rhombohedral ScIn3O6 (R3, #146) by PBEsol → volume of the conventional unit cell (hexagonal axes) 374.9 Å³, number of atoms in the cell 30, volume per atom 12.50 Å³
monoclinic KTl2TcI8 (P2/m, #10) by r²SCAN+rVV10 → volume of the conventional unit cell 474.8 Å³, number of atoms in the cell 12
orthorhombic Li5PS4Cl2 (Amm2, #38) by PET-MAD-S 1.6 (machine-learned potential) → volume of the conventional unit cell (24 atoms) 443.0 Å³
rhombohedral Mg3MoO6 (R3, #146) by r2SCAN → volume of the conventional unit cell (hexagonal axes) 314.1 Å³, number of formula units Z 3, volume per atom 10.47 Å³
rhombohedral CaPdCuGa (R3m, #160) by r2SCAN → volume of the conventional unit cell (hexagonal axes, 12 atoms) 237.4 Å³, volume per atom 19.79 Å³
hexagonal Ti4InC2P (P-6m2, #187) by HISS → volume of the conventional unit cell 107.8 Å³, number of atoms in the cell 8, volume per atom 13.47 Å³
tetragonal HfZrZnIn (I4/mmm, #139) by r2SCAN → volume of the conventional unit cell (16 atoms) 316.9 Å³, volume per atom 19.81 Å³
tetragonal PtPd2Cd (P4/mmm, #123) by vdW-DF3-opt2 → volume of the conventional unit cell 63.72 Å³, number of formula units Z 1